Calculated properties

Formula & Symmetry & Theory & Theoretical free-ion effective moment per f ion at 300 K [Bohr magnetons] \\
\hline
CeNi$_5$As$_3$ & Cmcm, #63 & the free ion's multiplets & 2.6 \\
EuSiF6 & R-3m & the free ion's multiplets & 7.9 \\
SmYSb & I4/mmm & the free ion's multiplets & 1.6 \\
La$_{13}$Sm$_3$Mg$_4$Cu$_4$ & R3m, #160 & the free ion's multiplets & 1.6 \\
RbEuV$_2$O$_7$ & R3, #146 & the free ion's multiplets & 3.1 \\